At the PBEsol+DMFT level, CoPtCu2 (P4mm) shows a Sommerfeld coefficient γ of 51.56 mJ/(mol K²). At the DFT-r2SCAN level, CoPt₃ (No. 47) shows a distance to the convex hull of 54 meV/atom, an atomization energy per atom of 5.52 eV atom⁻¹, a total density of states (TDOS) at EF of 0.87 per eV per atom, an unenhanced Sommerfeld coefficient γ of 8.16 mJ/(mol K²), a volumetric mass density of 18.52 g/cm^3 and a formation energy with SOC of -0.070 eV atom⁻¹. At the PBEsol+DMFT level, Ni6SiGa (P4/mmm) shows a Sommerfeld coefficient γ of 31.288 mJ/(mol K²). At the r2SCAN+U level, Cu4MgGa2Al2O4(AsO4)4 (P1) shows a distance to the convex hull of 73 meV/atom, a total density of states (TDOS) at EF of 0.30 per eV per atom, an unenhanced Sommerfeld coefficient γ of 23.8 mJ/(mol K²) and a volumetric mass density of 4.06 g/cm^3. According to r2SCAN+rVV10, Ag₃TiTe₄ (No. 215) has a distance to the convex hull of 82 meV/atom, an atomization energy per atom of 3.33 eV atom⁻¹, a total density of states (TDOS) at EF of 1.02 per eV per atom, an unenhanced Sommerfeld coefficient γ of 19.28 mJ/(mol K²), a volumetric mass density of 5.72 g/cm^3 and a formation energy with SOC of -0.274 eV atom⁻¹. According to PBEsol+DMFT, Lu₂Mn₃Fe (No. 166) has a Sommerfeld coefficient γ of 47.916 mJ/(mol K²). According to PBEsol+DMFT, IrFe₈ (No. 139) has a Sommerfeld coefficient γ of 64.737 mJ/(mol K²). Experiment gives ZnSe (F-43m) a standard entropy of 16.8 cal/(mol K) (298 K). At the DFT-r2SCAN level, hexagonal zinc(II) selenide (ZnSe) shows a vibrational entropy S_vib at T = 50 K of 9.2 J/(mol K), a vibrational entropy S_vib at T = 100 K of 26.4 J/(mol K), a vibrational entropy S_vib at T = 200 K of 53.8 J/(mol K), a vibrational entropy S_vib at T = 298 K of 72.2 J/(mol K), a vibrational entropy S_vib at T = 600 K of 106.0 J/(mol K) and a vibrational entropy S_vib at T = 1000 K of 131.4 J/(mol K). At the r2SCAN+rVV10 level, TlAmTe2 (R-3m) shows a distance to the convex hull of 12 meV/atom, an atomization energy per atom of 3.52 eV atom⁻¹, a total density of states (TDOS) at EF of 0.67 per eV per atom, an unenhanced Sommerfeld coefficient γ of 6.36 mJ/(mol K²), a volumetric mass density of 8.30 g/cm^3 and a formation energy with SOC of -1.016 eV atom⁻¹. According to DFT-r2SCAN, κ-Zr₉Re₄B has a distance to the convex hull of 12 meV/atom, an atomization energy per atom of 6.56 eV atom⁻¹, a total density of states (TDOS) at EF of 0.67 per eV per atom, an unenhanced Sommerfeld coefficient γ of 22.1 mJ/(mol K²), a volumetric mass density of 9.67 g/cm^3 and a formation energy with SOC of -0.302 eV atom⁻¹. At the DFT-r2SCAN level, Sr₃CuAu₃ (No. 12) shows a distance to the convex hull of 40 meV/atom, an atomization energy per atom of 3.46 eV atom⁻¹, a total density of states (TDOS) at EF of 0.52 per eV per atom, an unenhanced Sommerfeld coefficient γ of 8.61 mJ/(mol K²), a volumetric mass density of 8.03 g/cm^3 and a formation energy with SOC of -0.665 eV atom⁻¹. According to DFT-r2SCAN, anhydrous magnesium perchlorate (Mg(ClO₄)₂) (No. 14) has a vibrational entropy S_vib at T = 50 K of 21 J/(mol K), a vibrational entropy S_vib at T = 100 K of 64 J/(mol K), a vibrational entropy S_vib at T = 200 K of 139 J/(mol K), a vibrational entropy S_vib at T = 298 K of 200 J/(mol K), a vibrational entropy S_vib at T = 600 K of 343 J/(mol K) and a vibrational entropy S_vib at T = 1000 K of 469 J/(mol K).